First-principles data

monoclinic Mg3VO4 in P2/c / r2SCAN+U / free path beyond which half of the heat is carried at 300 K by the Boltzmann equation in r2SCAN+U: 48.1 nm / share of the heat-carrying phonons' scattering that is by four-phonon collisions at 300 K by the Boltzmann equation in r2SCAN+U: 5.5 %